DFT results

| Formula | Space group | Theory | Distance between the nearest calcium and bromine atoms [Å] | Distance between the nearest calcium and iodine atoms [Å] |
|---|---|---|---|---|
| trigonal ordered CaI$_{0.5}$Br$_{1.5}$ | P-3m1 | r2SCAN+rVV10 | 2.90 | 3.10 |